IrPtCoO6 [P-31c] by r²SCAN+U => net moment per formula unit 0.00 μB
Zn3CuSr2 [Imm2] by DFT-r2SCAN => net moment per formula unit 0.00 μB
Pt3Ba2 [Cmce] by r²SCAN+rVV10 => net moment per formula unit 0.00 μB
V4O7F5 [P1] by r²SCAN+U => net moment per formula unit 0.00 μB
Cu4P2O9 [Pnma] by r²SCAN+rVV10 => net moment per formula unit 4.00 μB
Gd3PS3 [Pm-3m] by DFT-r2SCAN => net moment per formula unit 0.00 μB
Cs2N4O3 [P-42_1m] by r²SCAN+rVV10 => net moment per formula unit 0.00 μB
Co5Mo [Cmmm] by DFT-PBEsol (remark: another spin order may be lower) => net moment per formula unit 4.06 μB
GaTh [Pnma] by DFT-PBE => net moment per formula unit 0.00 μB
AlZn2AsSe2 [Imm2] by r²SCAN+rVV10 => net moment per formula unit 0.00 μB
TiGaBiS5 [Pna2_1] by r²SCAN+rVV10 => net moment per formula unit 0.00 μB
K2Co(HPO3)2·2H2O [C2/m] by r²SCAN+U => net moment per formula unit 0.00 μB
ReW3La3SrN12 [R3] by DFT-r2SCAN => net moment per formula unit 0.00 μB
Au3Pd4 [R-3m] by DFT-PBEsol => net moment per formula unit 0.00 μB
CoK2O3 [C2/m] by r²SCAN+rVV10 => net moment per formula unit 0.00 μB
Pd5KAs3 [Cmcm] by DFT-r2SCAN => net moment per formula unit 0.00 μB
Lu2SrSe4 [Pnma] by r²SCAN+rVV10 => net moment per formula unit 0.00 μB
Ga3SiCN3 [P3m1] by HSE06+D3 => net moment per formula unit 0.00 μB
AlGe2AsO8 [Immm] by r²SCAN+rVV10 => net moment per formula unit 0.00 μB
MnCa2N2 [C2/m] by DFT-r2SCAN => net moment per formula unit 0.00 μB
FeHfGe [I4/mmm] by DFT-r2SCAN => net moment per formula unit 2.08 μB
VMn2O4 [C2/m] by PBEsol+SOC (remark: not the ground state) => net moment per formula unit 10.99 μB
CrP4 (chromium tetraphosphide) [C2/c] by DFT-r2SCAN (remark: in its own antiferromagnetic order) => net moment per formula unit 0.00 μB
Sc6Sn2B3 [I4/mmm] by DFT-r2SCAN => net moment per formula unit 0.00 μB
NaNiO2 (sodium nickel oxide) [P2_1/c] by r²SCAN+rVV10 (remark: other calculations of this phase find no net moment) => net moment per formula unit 1.0 μB
Ga4P4Se3S13 [P1] by r²SCAN+rVV10 => net moment per formula unit 0.00 μB
Ti15VS32 [R-3m] by r²SCANh (remark: the magnetic order is undecided) => net moment per formula unit 1.00 μB
PtFe5 [Cmmm] by DFT-HSE06 => net moment per formula unit 15.75 μB
Tl3MnO4 [P63] by r²SCAN+U => net moment per formula unit 2.0 μB
Mg(ClO2)2 (magnesium chlorite) [P-1] by DFT-r2SCAN => net moment per formula unit 0.00 μB
TaSi2 (tantalum disilicide) [I4/mmm] by DFT-r2SCAN => net moment per formula unit 0.00 μB
Y2SeS2 [Pnma] by HSE06+D3 => net moment per formula unit 0.00 μB